Computed values

| compound | space group | method | remark | result |
|---|---|---|---|---|
| H2Sr | #225 | HSE | - | magnetic moment per formula unit 0.00 μB |
| LaBiO2Cl2 | P4mm | r²SCAN | - | total magnetization per formula unit 0.00 μ_B |
| Li2NpSe6Tl3 | #12 | r2SCAN+rVV10 | - | magnetic moment 0.00 μB per formula unit |
| IrLi4O4 | #87 | LDA | not the ground state | total spin moment 2.69 μB/formula unit |
| U2ReB6 | Pbam | r²SCAN | - | net magnetic moment 0.00 μB/formula unit |
| CoMnAs2 | Pmn21 | LAK | another spin order may be lower | total magnetic moment 4.06 μB per formula unit |
| InMgN3Si | #9 | r²SCAN | - | total magnetic moment 0.00 μB/formula unit |
| Ca2NH | R-3m | r²SCAN | - | net magnetic moment 0.00 μB/formula unit |
| Mn2NiSe5 | #63 | r2SCAN+rVV10 | - | net moment 0.00 μB/formula unit |
| Cu3SeTe3V | #160 | r²SCAN | - | total magnetic moment 0.00 μB/formula unit |
| Cd5S4Br2 | P-4m2 | HSE06+D3 | - | total spin moment 0.00 μB/formula unit |
| Nb5O15Sr4 | #15 | r²SCAN | - | net magnetic moment 0.00 μB per formula unit |
| CrF6NaTl2 | #225 | r²SCAN | - | magnetic moment 3.0 μB/formula unit |
| Al2InO6Ti | #2 | r2SCAN+U | the magnetic order is undecided | magnetic moment per formula unit 1.0 μB |
| AgCoCu | #156 | r²SCAN | not the ground state | net moment 1.84 μB/formula unit |
| Ca2Ge2MgN6Na4 | #12 | r²SCAN | - | net moment 0.00 μB/formula unit |